| Formula | Symmetry | Theory | Remark | Result |
|---|---|---|---|---|
| RbMgCuTe2 | I-4m2 | HSE | - | volume of the unit cell 304.9 Å³; number of formula units Z 2 |
| TiFeCo4 | F-43m | r²SCAN | doubtful | cell volume V 287.3 Å³; number of atoms in the cell 24 |
| Ca3Au | P21/m | r²SCAN | - | unit cell volume 270.5 Å³; number of formula units Z 2 |
| Sc2OsCd | Fm-3m | r²SCAN | - | volume of the conventional unit cell (16 atoms) 296.2 Å³ |
| wurtzite GaAs | P63mc | GFN1-xTB (tight binding) | - | unit cell volume (4 atoms) 96.25 Å³ |
| Sc4PTe3 | Cmmm | r²SCAN | - | unit cell volume (Z = 2) 381.0 Å³ |
| NaLaHf2O6 | R3 | optB88-vdW | - | cell volume V (hexagonal axes) 404.0 Å³; number of formula units Z 3 |
| TiB4 | Cmcm | GGA-PBE | - | volume of the conventional unit cell 157.4 Å³; number of formula units Z 4; volume per atom 7.870 Å³ |
| CaBiO3 | P21/c | r²SCAN | - | volume of the conventional unit cell (Z = 4) 287.4 Å³ |
| β-Mg3As2 | - | r²SCAN | - | unit cell volume (Z = 1) 105.9 Å³ |
| Bi2TiFeO6 | Amm2 | MACE-MPA-0 (machine-learned potential) | - | unit cell volume 320.0 Å³; number of formula units Z 2 |
| Pt3Ni7 | Pmm2 | r²SCAN | - | unit cell volume (Z = 1) 121.8 Å³ |